Immm Na2PtO2(010) on Pnnm CaCl2(110), fit 2
functional: r²SCAN+rVV10
work of separation: 1.07 J/m²
shortest distance across: 2.26 Å
interface dipole: -2.09 eV

half-Heusler TaRuSb(110) deposited on t-ZrO2(100)
functional: r²SCAN+rVV10
work of separation: 2.07 J/m²
shortest distance across: 1.92 Å
interface dipole: 1.47 eV

cubic Si(110) deposited on tetragonal ZnSiAs2(110)
functional: r²SCAN+rVV10
work of separation: 2.54 J/m²
shortest distance across: 2.34 Å
interface dipole: 0.26 eV

orthorhombic Pd3B(001) deposited on fcc Cu(110)
functional: r²SCAN+rVV10
work of separation: 3.08 J/m²
shortest distance across: 2.11 Å
contact potential: 0.472 eV

NaCl-type TbAs(100) deposited on hexagonal CaIn2P2(0001)
functional: r²SCAN+rVV10
remark: this method failed a lab check: work of separation
work of separation: 1.18 J/m²

tetragonal AlInP2(100) [zincblende (110)] deposited on orthorhombic antiperovskite Ca3AsN(001), lattice match 2
functional: r²SCAN+rVV10
work of separation: 1.44 J/m²
shortest distance across: 1.83 Å
interface dipole: 3.79 eV

P21/m HfSe3(001) on F-43m GaN(110)
functional: r²SCAN+rVV10
work of separation: 0.382 J/m²
shortest distance across: 2.98 Å
interface dipole: -0.707 eV

TiB(101) (FeB type)/W(110) interface
functional: r²SCAN+rVV10
work of separation: 4.48 J/m²
work of adhesion (at most twice the metal's surface energy): 4.48 J/m²
contact angle: 82 degrees
spacing: 1.82 Å

Fm-3m Pt(110) on Pm-3m FeCo(110)
functional: r²SCAN+rVV10
work of separation: 4.94 J/m²
shortest distance across: 2.48 Å
contact potential: 0.40 eV

orthorhombic YF3(010) deposited on cubic K2Se(110)
functional: r²SCAN+rVV10
work of separation: 0.36 J/m²
shortest distance across: 2.56 Å
interface dipole: 0.88 eV

tetragonal AgInS2(101) deposited on tetragonal CuInSe2(101)
functional: r²SCAN+rVV10
work of separation: 1.23 J/m²
shortest distance across: 2.28 Å
interface dipole: 0.237 eV

trigonal CaZn2As2(10-11) deposited on tetragonal BaTiO3(100)
functional: r²SCAN+rVV10
work of separation: 1.20 J/m²
shortest distance across: 2.29 Å
interface dipole: 0.00 eV

P63/mmc BaNiO3(10-10) on Cmc21 Mg2PN3(100)
functional: r²SCAN+rVV10
work of separation: 1.05 J/m²
shortest distance across: 2.06 Å
interface dipole: -1.26 eV

monoclinic ScAl3N4(010) [wurtzite (11-20)] deposited on palmierite-type Ba3V2O8(0001)
functional: r²SCAN+rVV10
work of separation: 0.90 J/m²
shortest distance across: 1.88 Å
interface dipole: 2.25 eV

Fm-3m BaS(100) on P-3m1 CaMg2N2(0001)
functional: r²SCAN+rVV10
work of separation: 0.501 J/m²
shortest distance across: 2.70 Å
interface dipole: -0.662 eV

Fd-3m MgCu2(111) on P4/mmm Ca3BN3(110)
functional: r²SCAN+rVV10
remark: this method failed a lab check: work of separation
work of separation: 1.60 J/m²

hexagonal AlN(11-20) deposited on tetragonal Ca3BN3(110)
functional: r²SCAN+rVV10
work of separation: 1.84 J/m²
shortest distance across: 1.99 Å
interface dipole: 2.72 eV

Pt2Si(112) (ThH2 type)/RuAl(110) interface
functional: r²SCAN+rVV10
remark: this method failed its lab check
work of separation: 3.75 J/m²
work of adhesion (at most twice the metal's surface energy): 3.75 J/m²
contact angle: 67 degrees

cubic AlAs(110) deposited on monoclinic In6S7(100)
functional: r²SCAN+rVV10
work of separation: 1.01 J/m²
shortest distance across: 2.23 Å
interface dipole: -0.345 eV

cubic Pd3Sn(100) deposited on tetragonal Fe2B(101)
functional: r²SCAN+rVV10
work of separation: 3.69 J/m²
shortest distance across: 2.17 Å
contact potential: 0.806 eV

body-centered cubic Mo(110) deposited on cubic CsBr(110)
functional: r²SCAN+rVV10
remark: this method failed a lab check: work of separation
work of separation: 0.60 J/m²

P6/mmm YSi2(11-20) on Pm-3n Mo3Ge(111)
functional: r²SCAN+rVV10
work of separation: 3.73 J/m²
shortest distance across: 2.48 Å
contact potential: -0.23 eV

cubic BaF2(111) deposited on tetragonal WO3(001)
functional: r²SCAN+rVV10
work of separation: 0.193 J/m²
shortest distance across: 2.75 Å
interface dipole: 0.0835 eV

rutile-type RuO2(110) deposited on cubic ScSe(100)
functional: r²SCAN+rVV10
work of separation: 3.82 J/m²
shortest distance across: 1.97 Å
contact potential: 2.47 eV

Fm-3m Pt(100) on P6/mmm LaGa2(10-12), fit 4
functional: r²SCAN+rVV10
work of separation: 4.13 J/m²
shortest distance across: 2.42 Å
contact potential: 3.14 eV

tetragonal CuAlS2(110) deposited on tetragonal Si3Ge(112) [diamond structure (110)]
functional: r²SCAN+rVV10
work of separation: 1.90 J/m²
shortest distance across: 2.25 Å
interface dipole: -0.202 eV

Fm-3m Ni(100) on P-421c Pd4S(001)
functional: r²SCAN+rVV10
work of separation: 4.01 J/m²
shortest distance across: 2.46 Å
contact potential: 0.178 eV

orthorhombic MoO3(100) deposited on orthorhombic Bi2MoO6(100)
functional: r²SCAN+rVV10
work of separation: 0.22 J/m²
shortest distance across: 2.65 Å
interface dipole: 0.46 eV

B1 MgO(100) deposited on orthorhombic RuGa2(111)
functional: r²SCAN+rVV10
work of separation: 0.702 J/m²
shortest distance across: 2.10 Å
interface dipole: -1.73 eV

cubic RhSi(100) deposited on bcc Cr(100)
functional: r²SCAN+rVV10
work of separation: 2.66 J/m²
shortest distance across: 2.48 Å
contact potential: 0.79 eV

F-43m ErAuSn(110) on I-42d CuGaS2(101)
functional: r²SCAN+rVV10
work of separation: 1.34 J/m²
shortest distance across: 2.44 Å
interface dipole: -0.793 eV

Fddd TiSi2(010) on Fm-3m LiCl(100)
functional: r²SCAN+rVV10
remark: this method failed a lab check: work of separation
work of separation: 0.32 J/m²